According to SevenNet-0 (machine-learned potential), a neutral palladium-on-gallium antisite in ScPd2AgGa2 (P-3m1, trigonal) (36-site supercell, all Δμ = 0 relative to the elemental phases) has a defect formation energy of 0.17 eV.